Computed values

Formula; Symmetry; System; Functional; Remark; Result
Mn2CoFe3; P4/mmm; at 10 GPa; SevenNet-l3i5 (machine-learned potential); -; frequency of the lowest Γ-point optical mode (negative values denote imaginary frequencies) 97.00 cm^-1
LiSrPO4 (lithium strontium phosphate); P31c; -; DFT (r2SCAN); -; electronic dielectric permittivity εel (r2SCAN meta-GGA) 2.63
MgBeS2; I-42d; interstitial H; r2SCAN with HSE06 band edges; -; "(+1/-1) defect level above the top of the valence band 2.33 eV; (+1/-1) defect level below the bottom of the conduction band 1.85 eV"
AlAu5Mn; P4/mmm; -; hybrid DFT (HSE06); -; heat of formation -0.27 eV atom⁻¹
K4ZrTe4; P42/nmc; at 300 K; r2SCAN+rVV10; -; "intragranular κ_lat along the a axis (grain size 100 nm) 0.42 W/(m·K); lattice thermal conductivity along the b axis within a single 100 nm grain 0.42 W/(m·K); intragrain lattice thermal conductivity along c for a grain size of 100 nm 0.33 W/(m·K)"
CuAl5Te8; C2; -; r2SCAN+rVV10; -; "Cu root mean square displacement (1D RMSD) at 298 K 0.134 angstrom; Al root mean square displacement (1D RMSD) at 298 K 0.112 angstrom; Te root mean square displacement (1D RMSD) at 298 K 0.109 angstrom"
C20H28NiS6; P-1; -; r2SCAN+rVV10; -; "mean Ni Bader volume 13.4 Å3; mean C Bader volume 9.3 Å3; mean H Bader volume 6.7 Å3; mean S Bader volume 25.2 Å3"
inverse perovskite AlSc3C; -; -; DFT (r2SCAN); -; cell volume per atom 18.2 Å^3/atom
In3GaO6; Cmc21; electrons; HSE06+SOC; -; "Seebeck coefficient α for a doping density of 1e+18/cm³ at 900 K -440 uV/K; Seebeck coefficient α for a doping density of 1e+19/cm³ at 900 K -247 uV/K; Seebeck coefficient α for a doping density of 1e+20/cm³ at 900 K -91 uV/K"
film of tetragonal Ba2SnO4(001) on tetragonal ZrO2(001); -; -; r2SCAN+rVV10 with HSE06 band edges; -; "valence-band offset (Ba2SnO4 minus ZrO2) 3.55 eV; conduction-band offset (Ba2SnO4 minus ZrO2) 2.27 eV"
Y4B3; Pmm2; -; DFT (r2SCAN); -; heat of formation -0.37 eV atom⁻¹
Mn2LaSi; R3m; -; DFT (r2SCAN); -; maximum integrated spin magnetization within an atomic sphere 3.47 μ_B
Ag2AsPSe4; P1; -; r2SCAN+rVV10; -; "C11 35.0 GPa; C12 24.0 GPa; C13 17.2 GPa; C22 30.8 GPa; C23 16.3 GPa; C33 45.1 GPa"
BaIrIn4; Pmma; -; r2SCAN+SOC; The undoped crystal's own electrons and holes change the coefficient by 10 μV/K or more up to 10²⁰ per cm³ at 300 K, up to 10²¹ at 600 K and up to 10²¹ at 900 K, and the second set's often at heavier doping and lower temperature too. Those values hang on the overlap, and on giving electrons and holes the same relaxation time. HSE06 gives these bands no gap; "Seebeck coefficient α at 300 K without doping 7 uV/K; Seebeck coefficient α at 600 K without doping 13 uV/K; Seebeck coefficient α at 900 K without doping 16 uV/K"
Li2B10H10 (lithium decahydro-closo-decaborate); P6422; at 300 K; DFT (r2SCAN); -; median group velocity of heat-carrying phonons 2.7 km s⁻¹
GaPtFeO6; P-31c; -; r2SCAN+U; -; "Fe-site μ_spin magnitude (incl. SOC) 3.99 μ_B; Pt-site μ_spin magnitude (incl. SOC) 0.29 μ_B"